Boltzmann equation in PET-MAD, on a structure that the potential relaxed and DFT didn't gives ordered Sn0.25Ge0.25Si0.5 (space group I-42d) (temperature: 300) an off-diagonal fraction κOD/κL at room temperature (phonon Boltzmann transport, MLFF) of 0.40 %, a four-phonon scattering rate normalized to the total rate for heat-carrying phonons at room temperature (BTE with MLP force constants) of 12.1 %, a phonon MFP at 50% of cumulative κL at room temperature from the Boltzmann transport equation with an MLIP of 586.7 nm, a 300 K lattice thermal conductivity (LTC) along a from the Peierls–Boltzmann equation using a machine-learned potential of 47.50 W/(m K), a BTE-calculated LTC along the b axis at room temperature using a machine-learning force field (MLFF) of 47.50 W/(m K) and a κL along c at room temperature (MLIP-BTE) of 42.57 W/(m K). Boltzmann equation in PET-MAD, on a structure that the potential relaxed and DFT didn't predicts that cristobalite-like BPO4 (temperature: 300) has an off-diagonal fraction κOD/κL at room temperature (phonon Boltzmann transport, MLFF) of 0.50 %, a four-phonon scattering rate normalized to the total rate for heat-carrying phonons at room temperature (BTE with MLP force constants) of 8.9 %, a phonon MFP at 50% of cumulative κL at room temperature from the Boltzmann transport equation with an MLIP of 42.4 nm, a 300 K lattice thermal conductivity (LTC) along a from the Peierls–Boltzmann equation using a machine-learned potential of 47.51 W/(m K), a BTE-calculated LTC along the b axis at room temperature using a machine-learning force field (MLFF) of 47.51 W/(m K) and a κL along c at room temperature (MLIP-BTE) of 40.08 W/(m K). Boltzmann equation in PET-MAD, on a structure that the potential relaxed and DFT didn't gives In2Te3 (space group R3m) (temperature: 300) an off-diagonal fraction κOD/κL at room temperature (phonon Boltzmann transport, MLFF) of 5.82 %, a four-phonon scattering rate normalized to the total rate for heat-carrying phonons at room temperature (BTE with MLP force constants) of 12.9 %, a phonon MFP at 50% of cumulative κL at room temperature from the Boltzmann transport equation with an MLIP of 16.7 nm, a 300 K lattice thermal conductivity (LTC) along a from the Peierls–Boltzmann equation using a machine-learned potential of 1.48 W/(m K), a BTE-calculated LTC along the b axis at room temperature using a machine-learning force field (MLFF) of 1.48 W/(m K) and a κL along c at room temperature (MLIP-BTE) of 0.46 W/(m K). In the lab, In2Te3 (β, sphalerite, F-43m) shows a thermal conductivity of 0.695 W/(m K) (300 K, lattice part). Boltzmann equation in PET-OMat, on a structure that the potential relaxed and DFT didn't gives ZnGa2O4 (space group Fd-3m) (temperature: 300) an off-diagonal fraction κOD/κL at room temperature (phonon Boltzmann transport, MLFF) of 3.88 %, a four-phonon scattering rate normalized to the total rate for heat-carrying phonons at room temperature (BTE with MLP force constants) of 4.1 %, a phonon MFP at 50% of cumulative κL at room temperature from the Boltzmann transport equation with an MLIP of 109.6 nm, a 300 K lattice thermal conductivity (LTC) along a from the Peierls–Boltzmann equation using a machine-learned potential of 18.47 W/(m K), a BTE-calculated LTC along the b axis at room temperature using a machine-learning force field (MLFF) of 18.47 W/(m K) and a κL along c at room temperature (MLIP-BTE) of 18.47 W/(m K). In experiments on it, the thermal conductivity is 22.1 W/(m K) (spinel, single crystal, 298 K) and the thermal conductivity is 22.13 W/(m K) (spinel, single crystal, 298 K). Boltzmann equation in PET-OMat, on a structure that the potential relaxed and DFT didn't gives Ba3CaCe4As8 (space group R-3m) (temperature: 300) an off-diagonal fraction κOD/κL at room temperature (phonon Boltzmann transport, MLFF) of 6.76 %, a four-phonon scattering rate normalized to the total rate for heat-carrying phonons at room temperature (BTE with MLP force constants) of 10.6 %, a phonon MFP at 50% of cumulative κL at room temperature from the Boltzmann transport equation with an MLIP of 27.4 nm, a 300 K lattice thermal conductivity (LTC) along a from the Peierls–Boltzmann equation using a machine-learned potential of 3.07 W/(m K), a BTE-calculated LTC along the b axis at room temperature using a machine-learning force field (MLFF) of 3.07 W/(m K) and a κL along c at room temperature (MLIP-BTE) of 4.29 W/(m K). Boltzmann equation in PET-OMat, on a structure that the potential relaxed and DFT didn't predicts that Ba3Ca2Co2N4 (space group Pccn) (temperature: 300) has an off-diagonal fraction κOD/κL at room temperature (phonon Boltzmann transport, MLFF) of 22.65 %, a four-phonon scattering rate normalized to the total rate for heat-carrying phonons at room temperature (BTE with MLP force constants) of 15.9 %, a phonon MFP at 50% of cumulative κL at room temperature from the Boltzmann transport equation with an MLIP of 17.1 nm, a 300 K lattice thermal conductivity (LTC) along a from the Peierls–Boltzmann equation using a machine-learned potential of 0.98 W/(m K), a BTE-calculated LTC along the b axis at room temperature using a machine-learning force field (MLFF) of 0.97 W/(m K) and a κL along c at room temperature (MLIP-BTE) of 1.28 W/(m K).